{"compound": "Gd2O3 (gadolinium oxide)", "space_group": "P-4m2", "method": "AM05+U", "remark": "another spin order may be lower", "total spin moment per formula unit [μB]": 14.00}
{"compound": "Ti4NbAl", "space_group": "P3m1", "method": "DFT (PBEsol)", "magnetic moment per formula unit [μB]": 0.00}
{"compound": "Cr2SiP4", "space_group": "Pnma", "method": "DFT (PBE)", "M_tot [μB per formula unit]": 0.00}
{"compound": "τ-Ta2Co21B6", "method": "r2SCAN meta-GGA", "M_tot per f.u. [Bohr magnetons]": 24.85}
{"compound": "Ge2SbAsSe2", "space_group": "P3m1", "method": "r²SCAN+rVV10", "net moment [μB/formula unit]": 0.00}
{"compound": "LaZnAsO", "space_group": "P63mc", "method": "r2SCAN meta-GGA", "magnetic moment per formula unit [μB]": 0.00}
{"compound": "wurtzite-derived cadmium germanium nitride", "method": "HSE06 hybrid DFT", "net moment [μB/formula unit]": 0.00}
{"compound": "Tl3AgTe2", "space_group": "P21/c", "method": "r²SCAN+rVV10", "magnetic moment [μB per formula unit]": 0.00}